Within DFT-r2SCAN, KTlGa2S4 (C2/c) is found to have a unit cell volume of 1607 Å³ and a number of atoms in the cell of 64. Ga2AlPAs2 (P3m1) was studied in OFR2, where its unit cell volume (6 atoms) equals 130.1 Å³. HgFeGe2O6 (C222) was studied in PBE+U, where its unit cell volume (20 atoms) equals 347.8 Å³. Within DFT-r2SCAN, Ge3Nb4SiW2 (#38) is found to have a unit cell volume of 318.9 Å³, a number of formula units Z of 2 and a volume per atom of 15.95 Å³. Within DFT-PBEsol, face-centered cubic aluminium is found to have a unit cell volume (4 atoms) of 64.75 Å³. Al3AsInSb3 (#156) was studied in DFT-r2SCAN, where its unit cell volume equals 233.0 Å³, its number of formula units Z equals 1 and its volume per atom equals 29.13 Å³. AuMo3 (#223) was studied in EAM (force field), where its unit cell volume equals 132.5 Å³, its number of atoms in the cell equals 8 and its volume per atom equals 16.56 Å³. Within r2SCAN+rVV10, dirubidium oxide (#136) is found to have a unit cell volume of 176.5 Å³, a number of formula units Z of 2 and a volume per atom of 29.42 Å³. Ba2H2Te (#139) was studied in PET-MAD-S 1.6+D3(BJ) (machine-learned potential), where its unit cell volume (Z = 2) equals 262.6 Å³ and its volume per atom equals 26.26 Å³. Cu9Pb2Sn8 (P-3m1) was studied in DFT-r2SCAN, where its unit cell volume equals 375.1 Å³ and its number of atoms in the cell equals 19. Cs2K2Cd4AsP3 (Cm) was studied in DFT-r2SCAN, where its unit cell volume (24 atoms) equals 738.7 Å³ and its volume per atom equals 30.78 Å³. CaCuSe3Y (#11) was studied in DFT-r2SCAN, where its unit cell volume equals 287.9 Å³, its number of formula units Z equals 2 and its volume per atom equals 23.99 Å³.